CsCl-type TiRu was studied in HISS, where its conventional cell volume equals 28.33 Å³ and its number of formula units Z equals 1.
orthorhombic HRhS2 [Pmn21, orthorhombic] was studied in DFT (LDA), where its conventional cell volume (Z = 2) equals 119.1 Å³.
Within DFT-PBEsol, hexagonal Zr3Ir2AgAl3 [P-62m, hexagonal] is found to have a conventional cell volume of 156.5 Å³ and a number of atoms in the cell of 9.
cubic LiMgHgAs [F-43m, cubic] was studied in hybrid DFT (HSE06), where its conventional cell volume equals 307.6 Å³ and its number of formula units Z equals 4.
Within DFT (r2SCAN), tetragonal BaPtZnGe2 [I-4m2, tetragonal] is found to have a conventional cell volume (Z = 2) of 215.1 Å³.
HfNb2Si6 [C222] was studied in PET-OMat-S (machine-learned potential), where its conventional cell volume (Z = 2) equals 274.0 Å³ and its volume per atom equals 15.22 Å³.
cassiterite (SnO2) was studied in hybrid DFT (HSE06), where its conventional cell volume equals 72.06 Å³ and its number of formula units Z equals 2.
Within DFT (r2SCAN), tetragonal Sr2ZnMoO6 is found to have a conventional cell volume of 248.2 Å³ and a number of formula units Z of 2.
Within rev-vdW-DF2, monoclinic Bi2Sb2S3Te3 [Cm, monoclinic] is found to have a conventional cell volume of 583.2 Å³, a number of formula units Z of 2 and a volume per atom of 29.16 Å³.
tetragonal CdIn2Te4 [P-42m, tetragonal] was studied in r²SCAN+rVV10, where its conventional cell volume equals 247.2 Å³ and its number of atoms in the cell equals 7.
Within r²SCAN+U, trigonal CsCr2ZrO8 [P-3m1, trigonal] is found to have a conventional cell volume (12 atoms) of 225.1 Å³ and a volume per atom of 18.76 Å³.
monoclinic Te2SeSO8 [Cm, monoclinic] was studied in PET-OMat-S (machine-learned potential), where its conventional cell volume (Z = 2) equals 391.7 Å³.
CdSnSSe [Pmm2] was studied in r²SCAN+rVV10, where its conventional cell volume (Z = 2) equals 192.1 Å³.
Sn2GeSi [P-4m2] was studied in DFT (LDA), where its conventional cell volume equals 108.0 Å³, its number of formula units Z equals 1 and its volume per atom equals 27.01 Å³.
orthorhombic SrSi4O9 [Ama2, orthorhombic] was studied in DFT (r2SCAN), where its conventional cell volume equals 787.4 Å³ and its number of atoms in the cell equals 56.
Within MACE-MPA-0 (machine-learned potential), monoclinic Mg4Ni3 [C2/m, monoclinic] is found to have a conventional cell volume (Z = 2) of 228.8 Å³ and a volume per atom of 16.34 Å³.
tetragonal Ca8MnGe [P4/nmm, tetragonal] was studied in DFT (r2SCAN), where its conventional cell volume equals 737.0 Å³, its number of formula units Z equals 2 and its volume per atom equals 36.85 Å³.
Within DFT (r2SCAN), Sr2YVO6 [P21/c] is found to have a conventional cell volume (Z = 2) of 263.8 Å³.
Within PET-MAD-S 1.6 (machine-learned potential), tetragonal LiCu3 [I4/mmm, tetragonal] is found to have a conventional cell volume of 92.38 Å³, a number of atoms in the cell of 8 and a volume per atom of 11.55 Å³.
triclinic Li6Nb2O7 [P-1, triclinic] was studied in hybrid DFT (HSE06), where its conventional cell volume equals 146.4 Å³ and its number of formula units Z equals 1.
rhombohedral InGa2Al2Sb5 [R3m, rhombohedral] was studied in r²SCAN+rVV10, where its conventional cell volume (hexagonal axes) equals 898.8 Å³ and its number of formula units Z equals 3.
Within DFT (r2SCAN), rock-salt NaCl [Fm-3m, cubic] is found to have a conventional cell volume of 176.2 Å³ and a number of formula units Z of 4.
tetragonal La2PbS4 [I-42d, tetragonal] was studied in PET-MAD-S 1.6+D3(BJ) (machine-learned potential), where its conventional cell volume (Z = 4) equals 673.2 Å³ and its volume per atom equals 24.04 Å³.
hexagonal CsBaP [P63/mmc, hexagonal] was studied in r²SCAN+rVV10, where its conventional cell volume equals 202.9 Å³ and its number of atoms in the cell equals 6.